At the r2SCAN+rVV10 shifted to the HSE06 gap level, the barium yttrium scandium telluride Ba2YScTe5 [Cmc21, orthorhombic] shows a refractive index n_a at 589 nm of 3.19, an index of refraction along b at a wavelength of 589 nm of 3.32 and a refractive index along the c axis at 589 nm of 3.14. At the WC level, Co_{Ca} in calcium fluoride CaF2 [Fm-3m, cubic] (1 out of 8) shows a net spin magnetic moment per cell of 3 μ_B and a maximum local spin moment of 2.640 μ_B. At the r2SCAN + SOC level, Ag2CdSnSe4 [I-42m] (remark: The undoped crystal's own electrons and holes change the coefficient by 10 μV/K or more up to 10¹⁸ per cm³ at 300 K, up to 10¹⁹ at 600 K and up to 10²⁰ at 900 K, and the second set's often at heavier doping and lower temperature too. Those values, of which some even have their sign reversed, hang on the gap, and on giving electrons and holes the same relaxation time. r2SCAN usually makes a gap too narrow. HSE06 gives these bands a gap of 0.65 eV) shows an intrinsic thermopower at room temperature of -195 μV/K, an intrinsic thermopower at 600 K of -108 μV/K and an intrinsic thermopower at 900 K of -81 μV/K. At the DFT (r2SCAN) level, Mg4Sc4ZnCu [Cmmm] shows a min. optical phonon freq. at Γ (imag. as negative) of 44.77 cm⁻¹. According to DFT (r2SCAN), the yttrium silver sulfide YAgS2 [Pnma, orthorhombic] has a crystal density of 4.75 g/cc, a formation energy with respect to competing phases of -14 meV atom⁻¹ and an E_coh per atom of 4.79 eV atom⁻¹. At the r2SCAN + SOC level, p-type carriers in CoAsS [P213, cubic] (remark: The undoped crystal's own electrons and holes change the coefficient by 10 μV/K or more up to 10¹⁸ per cm³ at 900 K, and the second set's often at heavier doping and lower temperature too. Those values hang on the gap, and on giving electrons and holes the same relaxation time. r2SCAN usually makes a gap too narrow. HSE06 gives these bands a gap of 1.72 eV) shows a Seebeck coefficient at 900 K and a carrier concentration of 1e+18 cm⁻³ of 503 μV/K, a Seebeck coefficient at 900 K and a carrier concentration of 1e+19 cm⁻³ of 564 μV/K, a Seebeck coefficient at 900 K and a carrier concentration of 1e+20 cm⁻³ of 374 μV/K and a Seebeck coefficient at 900 K and a carrier concentration of 1e+21 cm⁻³ of 186 μV/K. According to DFT (r2SCAN), amorphous iron-tungsten-phosphorus (78 at.% Fe, 5 at.% W and 17 at.% P) (remark: a learned potential made the glass) has a harmonic specific heat at 500 K of 0.413 J/(g K) and a harmonic specific heat at 600 K of 0.417 J/(g K). According to r2SCAN+U+rVV10, the cadmium manganese iodide CdMn2I6 [C2/m, monoclinic] has a distance between the nearest manganese and iodine atoms of 2.70 Å and a distance between the nearest cadmium and iodine atoms of 2.89 Å. According to r2SCAN + SOC, the nickel rhodium sulfide NiRhS4 [P21/c, monoclinic] has a Ni orbital magnetic moment (spin quantization axis along b) of 0.055 μ_B. According to DFT (r2SCAN), the magnesium scandium chromium sulfide Mg2Sc3CrS8 [R-3m, rhombohedral] (at a temperature of 600 K) has a lattice contribution to the thermal conductivity of 5.4 W m⁻¹ K⁻¹, an isotope-pure lattice thermal conductivity (LTC) of 5.4 W m⁻¹ K⁻¹, a lattice thermal conductivity at a grain size of 100 nm of 3.3 W m⁻¹ K⁻¹, a lattice heat diffusivity of 2.8 mm²/s, a volumetric specific heat at constant volume of 1.92 MJ/(m³ K) and an anharmonic linewidth/frequency (heat-capacity-weighted, %) of 2.3. According to hybrid DFT (HSE06), Ga_{Ge} in GeAs2O4 [P21/c, monoclinic] has a (0/+1) level relative to the valence band maximum of 1.78 eV, a (0/+1) level's depth below the conduction band minimum of 2.20 eV, a (-1/0) level relative to the valence band maximum of 1.80 eV and a (-1/0) level's depth below the conduction band minimum of 2.18 eV. According to HSE06 + SOC, electrons as charge carriers in NH4BPO4F [P213, cubic] has a Seebeck coefficient at 600 K and a carrier concentration of 1e+18 cm⁻³ of -508 μV/K, a Seebeck coefficient at 600 K and a carrier concentration of 1e+19 cm⁻³ of -312 μV/K and a Seebeck coefficient at 600 K and a carrier concentration of 1e+20 cm⁻³ of -136 μV/K. According to hybrid DFT (HSE06), the sodium lithium ruthenium oxide Na3Li2RuO6 [C2/m, monoclinic] has a calculated bandgap energy of 0.96 eV. According to DFT (r2SCAN), Ca2B2O5 [P-1, triclinic] has a 2p orbital population per B atom (occupied states) of 1.1, a band center ε_2p − E_VBM of occupied B states of -4.41 eV, a 2p orbital population per O atom (occupied states) of 5.1 and a band center ε_2p − E_VBM of occupied O states of -2.54 eV. According to MS1, the barium lanthanum zirconium oxide BaLaZr2O5 [P4/mmm, tetragonal] (lattice parameters set to BaLaTi2O5 values) has a density of states within about 0.2 eV of the Fermi energy of 0.158 states/eV per atom. At the SevenNet-l3i5 (machine-learned potential) level, Hf2CO [I41/amd, tetragonal] shows a volume of 12.0 Å3/atom. According to r2SCAN+rVV10, Al_{Fe} (next to 5 Co and 3 Fe) in Fe-Co compound Fe5Co3 [R-3m, rhombohedral] (1 out of 20) (remark: doubtful: it includes the strain energy of another functional's geometry) has a substitution energy of -0.38 eV. At the r2SCAN+U level, the rubidium gold plutonium oxide Rb2AuPuO6 [I4/mmm, tetragonal] shows a max. atomic-sphere spin moment m_s of 1.03 μ_B. At the isotropic Eliashberg theory in r2SCAN level, In3Se2S2 [C2/m, monoclinic] shows an isotropic Eliashberg T_c of 2.8 K. At the TASK level, Mg3TeS2 [Cmc21, orthorhombic] shows a CBM effective mass of 0.28 m_e. According to DFT (r2SCAN), the Mössbauer hyperfine parameters of 193Ir in Np-Ir-Sn compound NpIrSn [Amm2, orthorhombic] has a ⟨δ⟩ relative to Ir metal of 0.94 mm/s. At the r2SCAN+rVV10 level, Na6CaBr8 [Fm-3m] shows a calculated lowest direct bandgap of 5.11 eV. At the r2SCAN+rVV10 level, P63/mcm Ti5Si3(0001) on Pmn21 AgCu2PS4(010) (remark: this method failed a lab check: work of separation) shows a work of separation W_sep of 3.08 J m-2. At the DFT (r2SCAN) level, the In-Ga-Sn compound In6Ga5Sn [C2/m, monoclinic] shows a mean Bader effective charge Q_B of In of 0.17 e, a mean Bader effective charge Q_B of Ga of -0.18 e and a mean Bader effective charge Q_B of Sn of -0.09 e.